Simulation summary

glassy HfLuOxNy (Hf:Lu = 68:32, O:N = 50:50) by r²SCAN+rVV10 (remark: a learned potential made the glass) → vibrational entropy at room temperature 2.67 k_B per atom, ZPVE 64.2 meV/atom
La₈O₅N₃ (R-3m) by r²SCAN → energy above hull (E_hull) 1 meV/atom, atomisation energy per atom 6.30 eV per atom, D(E_F) 0.29 per eV per atom, Sommerfeld constant without mass enhancement 10.7 mJ/(mol K²), crystallographic density D_x 7.28 g/cm³
YCo₂Sb₂ (yttrium cobalt antimonide) (P4/nmm) by r²SCAN → energy above hull (E_hull) 207 meV/atom, atomisation energy per atom 4.12 eV per atom, D(E_F) 0.52 per eV per atom, Sommerfeld constant without mass enhancement 6.10 mJ/(mol K²), crystallographic density D_x 7.97 g/cm³, formation energy with SOC -0.388 eV per atom
Co4RhAl5 (P4/mmm) by r²SCAN → energy above hull (E_hull) 8 meV/atom, atomisation energy per atom 4.89 eV per atom, D(E_F) 0.24 per eV per atom, Sommerfeld constant without mass enhancement 5.7 mJ/(mol K²), crystallographic density D_x 6.69 g/cm³